Simulation summary

Formula	Symmetry	Case	Theory	Theoretical bandgap energy [eV]	experimental value
K3UCl6	P21/c	-	HSE06	3.13	-
Sn2MgSe3	C2/c	-	CAM-B3LYP	2.77	-
SnHfSi2O8	C2/m	-	AM05	2.90	-
IrLa3Se2	Fddd	-	HSE06	0.00	-
ZnPd5(10-10) surface	P-62m	t_film = 8.2 Å	HSE06	0.00	-
Ta7V6	R-3m	-	r²SCAN	0.00	-
SiGe	P21	[100] axis strained uniaxially by -1%	HSE06	1.41	Si0.5Ge0.5 (alloy, amorphous): optical gap = 1.43 eV (film, hydrogenated a-Si,Ge:H, about 50 at.% Ge, magnetron sputtered, Tauc plot)
CaCs2I3Br	Immm	-	HSE06	5.08	-
IrNiCoTa	Pmmm	-	r²SCAN	0.00	-
ZnCu2Y	P63/mmc	-	r²SCAN	0.00	-
Ga7N3Sb4	R3	-	GGA-PBEsol	0.00	-
Mg5Te4Se	I-4	-	HSE06	3.28	-